CuAu3 (110) (Pm-3m) deposited on Ta2Te3 (20-1) (C2/m) was studied in r2SCAN+rVV10, where its W_sep equals 0.99 J m⁻², its minimum distance across the interface d_min equals 2.67 Å and its work function of CuAu3 minus that of Ta2Te3 equals 0.08 eV.
Mo3Ge (100) (Pm-3n) deposited on MgAu (100) (Pm-3m) was studied in r2SCAN+rVV10, where its W_sep equals 2.86 J m⁻², its minimum distance across the interface d_min equals 2.57 Å and its work function of Mo3Ge minus that of MgAu equals -0.725 eV.
Within r2SCAN+rVV10, Fm-3m Al(111) on Pbca HfO2(011) (remark: this method failed a lab check: work of separation) is found to have a W_sep of 1.16 J m⁻².
Im-3m Fe(110) on I41md NbP(001) was studied in r2SCAN+rVV10, where its W_sep equals 4.51 J m⁻².
Cu2ZnSiS4 (110) (Pmn21) deposited on SiSe2 (100) (Ibam) was studied in r2SCAN+rVV10, where its W_sep equals 0.32 J m⁻², its minimum distance across the interface d_min equals 2.56 Å and its interface dipole Δ equals 0.34 eV.
Within r2SCAN+rVV10, RuS2 (100) (Pa-3) deposited on Cu2ZnSnS4 (100) (I-4) is found to have a W_sep of 0.978 J m⁻², a minimum distance across the interface d_min of 2.28 Å and an interface dipole Δ of -0.230 eV.
Within r2SCAN+rVV10, Cu (100) (Fm-3m) deposited on Bi2GeO5 (100) (Cmc21) (remark: this method failed a lab check: work of separation) is found to have a W_sep of 1.30 J m⁻².
Within r2SCAN+rVV10, Im-3m Ra(110) on Cmc21 Si2N2O(110) (remark: this method failed a lab check: work of separation) is found to have a W_sep of 2.20 J m⁻².
Within r2SCAN+rVV10, TlErS2 (0001) (R-3m) deposited on AlInN2 (110) (Pmc21) [wurtzite (10-10)] is found to have a W_sep of 0.408 J m⁻², a minimum distance across the interface d_min of 2.67 Å and an interface dipole Δ of -0.680 eV.
I4/mmm Pt2Si(112) on R-3m Bi2Se3(0001) was studied in r2SCAN+rVV10 (remark: this method failed a lab check: work of separation), where its W_sep equals 0.631 J m⁻².
Within r2SCAN+rVV10, BaZnO2 (01-12) (P3121) deposited on GaAs (110) (F-43m) is found to have a W_sep of 1.35 J m⁻², a minimum distance across the interface d_min of 1.91 Å and an interface dipole Δ of -0.966 eV.
Within r2SCAN+rVV10, Fm-3m SrF2(111) on Fm-3m Rb2TeCl6(111) is found to have a W_sep of 0.350 J m⁻², a minimum distance across the interface d_min of 2.65 Å and an interface dipole Δ of 0.512 eV.
R-3m Cs2O(0001) on F-43m GaAs(111)B was studied in r2SCAN+rVV10, where its W_sep equals 0.488 J m⁻², its minimum distance across the interface d_min equals 3.48 Å and its interface dipole Δ equals -2.75 eV.
YZn (110) (Pm-3m) deposited on ScVO4 (110) (I41/amd) was studied in r2SCAN+rVV10 (remark: this method failed a lab check: work of separation), where its W_sep equals 1.99 J m⁻².
Within r2SCAN+rVV10, Pmmn Cu3Sn(100) on Pnnm FeSe2(010) (remark: this method failed a lab check: work of separation) is found to have a W_sep of 1.32 J m⁻².
Within r2SCAN+rVV10, Pd (100) (Fm-3m) deposited on Co (100) (Fm-3m) is found to have a W_sep of 4.30 J m⁻², a minimum distance across the interface d_min of 2.46 Å and a work function of Pd minus that of Co of 0.68 eV.
Li2S (110) (Fm-3m) deposited on LaVO4 (010) (P21/c), lattice match 2 was studied in r2SCAN+rVV10, where its W_sep equals 0.654 J m⁻², its minimum distance across the interface d_min equals 1.96 Å and its interface dipole Δ equals 0.311 eV.
Al (001) bonded to rutile-type TiO2 (101) was studied in r2SCAN+rVV10 (remark: this method failed its lab check), where its W_sep equals 1.37 J m⁻², its work of adhesion W_ad (at most 2γ_metal) equals 1.37 J m⁻² and its θ_c equals 82 deg.
Within r2SCAN+rVV10, Fdd2 Sr3P4(110) on I-42m Ag2ZnSnS4(110) is found to have a W_sep of 1.08 J m⁻², a minimum distance across the interface d_min of 2.33 Å and an interface dipole Δ of -1.85 eV.
HfO2 (110) (Pca21) deposited on UN2 (110) (Fm-3m) was studied in r2SCAN+rVV10, where its W_sep equals 3.56 J m⁻², its minimum distance across the interface d_min equals 2.14 Å and its interface dipole Δ equals 1.09 eV.
Within r2SCAN+rVV10, HfN (100) (Fm-3m) deposited on C (0001) (P63/mmc) is found to have a W_sep of 1.04 J m⁻², a minimum distance across the interface d_min of 2.60 Å and a work function of HfN minus that of C of -1.75 eV.
Within r2SCAN+rVV10, In (101) (I4/mmm) deposited on YB2 (10-11) (P6/mmm), lattice match 2 is found to have a W_sep of 1.85 J m⁻², a minimum distance across the interface d_min of 2.36 Å and a work function of In minus that of YB2 of 0.719 eV.
Within r2SCAN+rVV10, P63/mcm Hf5Si3(0001) on P-3m1 ZrTe2(0001) is found to have a W_sep of 1.69 J m⁻², a minimum distance across the interface d_min of 2.83 Å and a work function of Hf5Si3 minus that of ZrTe2 of -1.82 eV.
Within r2SCAN+rVV10, HgCdO2 (11-1) (C2/m) deposited on Zn3Mo2O9 (001) (P21/m) is found to have a W_sep of 0.873 J m⁻², a minimum distance across the interface d_min of 1.97 Å and an interface dipole Δ of -0.699 eV.
InAs (110) (F-43m) deposited on K2O (110) (Fm-3m) was studied in r2SCAN+rVV10, where its W_sep equals 1.24 J m⁻², its minimum distance across the interface d_min equals 2.13 Å and its interface dipole Δ equals 3.65 eV.
Fm-3m Ca(110) on C2/m Al2O3(100) was studied in r2SCAN+rVV10 (remark: this method failed a lab check: work of separation), where its W_sep equals 0.57 J m⁻².
Within r2SCAN+rVV10, P-3c1 Mg4Ta2O9(0001) on F-43m ZnTe(111)B is found to have a W_sep of 1.24 J m⁻², a minimum distance across the interface d_min of 1.97 Å and an interface dipole Δ of -2.50 eV.
Within r2SCAN+rVV10, InP (110) (F-43m) deposited on AlInAs2 (100) (P-4m2) [zincblende (110)] is found to have a W_sep of 1.82 J m⁻², a minimum distance across the interface d_min of 2.37 Å and an interface dipole Δ of -0.0991 eV.
Pd3S (001) (Cmcm) deposited on Er (10-10) (P63/mmc) was studied in r2SCAN+rVV10, where its W_sep equals 4.48 J m⁻² and its minimum distance across the interface d_min equals 2.60 Å.
Within r2SCAN+rVV10, YB12 (111) (Fm-3m) deposited on Ir (111) (Fm-3m) is found to have a W_sep of 5.92 J m⁻², a minimum distance across the interface d_min of 2.16 Å and a work function of YB12 minus that of Ir of 0.22 eV.
TiN (001) bonded to SrF2 (111) was studied in r2SCAN+rVV10 (remark: this method failed a lab check: a work of adhesion's change between two substrates), where its W_sep equals 0.48 J m⁻², its work of adhesion W_ad (at most 2γ_metal) equals 0.48 J m⁻² and its θ_c equals 137 deg.
Within r2SCAN+rVV10, TmTl (100) (Pm-3m) deposited on SrSnO3 (010) (Pnma) (remark: this method failed a lab check: work of separation) is found to have a W_sep of 4.41 J m⁻².